Computed values

HSE06, on the structure from r²SCAN+rVV10, of the electrons alone, at long wavelengths predicts that Bi2Ti2O7 (Fd-3m) has a Δn (HSE06) of 0.000 and a HSE06 refractive index of 2.576.
HSE06, on the structure from r²SCAN, of the electrons alone, at long wavelengths predicts that GdVO4 (I41/amd) has a Δn (HSE06) of 0.183 and a HSE06 refractive index of 1.957.